- Fe2PbSb3O8 (Ama2, orthorhombic): PBE+U unit cell volume (Z = 4) 921.2 Å³
- Zr6NbN8 (P4332, cubic): DFT-r2SCAN unit cell volume (60 atoms) 743.4 Å³
- RbAlS2 (Ama2, orthorhombic): DFT-r2SCAN unit cell volume (Z = 4) 506.9 Å³, volume per atom 31.68 Å³
- Cd2OS (P3m1, trigonal): DFT-r2SCAN unit cell volume (Z = 1) 81.93 Å³, volume per atom 20.48 Å³
- YbBr2 (Pnnm, orthorhombic): DFT-r2SCAN (remark: doubtful: two programs disagree under PBEsol) unit cell volume 189.5 Å³, number of atoms in the cell 6, volume per atom 31.59 Å³
- H4MnP3NS6 (R3): DFT-r2SCAN unit cell volume (hexagonal axes) 791.6 Å³, number of formula units Z 3
- Mg5STe4 (R3m): PET-MAD-S 1.6 (machine-learned potential) unit cell volume (hexagonal axes) 938.7 Å³, number of formula units Z 3, volume per atom 31.29 Å³
- 15R-SiC: SevenNet-l3i5 (machine-learned potential) unit cell volume (hexagonal axes) 314.8 Å³, number of formula units Z 15
- ScSe3 (Cmcm, orthorhombic): r2SCAN+D4 unit cell volume (Z = 4) 338.2 Å³
- SrCo4P3 (P4/mmm, tetragonal): BLYP unit cell volume 123.3 Å³, number of formula units Z 1
- dry ice (CO2): HSE06+D3 (remark: doubtful: two programs disagree under rVV10) unit cell volume (12 atoms) 181.6 Å³
- B2 ScAg: DFT (LDA) unit cell volume 37.30 Å³, number of atoms in the cell 2
- Ta2WRu (Fm-3m, cubic): DFT-PBEsol unit cell volume 255.3 Å³, number of atoms in the cell 16, volume per atom 15.96 Å³
- PbB2ZrS3O3 (P1): DFT-PBEsol unit cell volume 168.1 Å³, number of formula units Z 1
- Pt3Cd3In2 (Pmm2): DFT-PBE unit cell volume (Z = 1) 151.5 Å³, volume per atom 18.94 Å³
- D022-TiGa3 (I4/mmm): DFT-r2SCAN unit cell volume (8 atoms) 123.5 Å³